Computed values

AgMgPt2O6 (Cmmm, orthorhombic), calculated at 600 K by r²SCAN => lattice thermal conductivity 7.9 W/(m K), isotopically pure lattice thermal conductivity 8.0 W/(m K), lattice thermal conductivity in 100 nm grains 5.7 W/(m K), lattice thermal diffusivity 2.4 mm²/s, isochoric heat capacity 3.31 MJ/(m³ K), heat capacity weighted anharmonic linewidth percent of frequency 4.0
Cs2Se2Cl (C2/m, monoclinic) by r²SCAN+rVV10 => nearest neighbours (Se–Se) 2.50 Å, nearest neighbours (Cs–Cl) 3.31 Å
Au5Zn (P4/mmm) by r²SCAN => reflectance (450 nm) 49 %, reflectance (550 nm) 74 %, reflectance (633 nm) 91 %, reflectance (650 nm) 92 %
TlPt2Se3 (P-3m1, trigonal) by r²SCAN => vibrational free energy (50 K) 24 meV/atom, vibrational free energy (100 K) 18 meV/atom, vibrational free energy (200 K) -8 meV/atom, vibrational free energy (298 K) -45 meV/atom, vibrational free energy (600 K) -201 meV/atom, vibrational free energy (1000 K) -468 meV/atom
arsenopyrite iron sulfarsenide, under 3 GPa by r²SCAN => shear modulus (Hill average) 135.8 GPa, Young's modulus (Hill average) 320.9 GPa, Poisson's ratio (Hill average) 0.181, longitudinal speed of sound in a polycrystal 7.350 km/s, transverse speed of sound in a polycrystal 4.587 km/s
CaLa2Se4 (I-42d, tetragonal), calculated at 600 K by r²SCAN+rVV10 => frequency below which heat is carried in 100 nm grains (50%) 48 cm-1, frequency below which heat is carried in 100 nm grains (90%) 136 cm-1
WMo2O6 (P42/mnm) by r²SCAN+U => bulk modulus 219 GPa
GdSeBr (Pmmn, orthorhombic) by r²SCAN+rVV10 => energy above hull 19 meV/atom, cohesive energy 4.95 eV/atom, density 5.58 g/cm³